silver orthophosphate (Ag3PO4) in I-42m, no. 121 was studied in HSE06+SOC, where its σ/τ (undoped, 900 K) equals 0.00038 ×10¹⁸ per Ω m s.